Calculated properties

rhombohedral ZnInAsTe (space group R3m) by r²SCAN+rVV10 → shear modulus 26.0 GPa, Young's modulus 67.5 GPa, Poisson ratio 0.30, density 5.64 g/cm³, hydrostatic bulk modulus 55.6 GPa, universal anisotropy index 0.72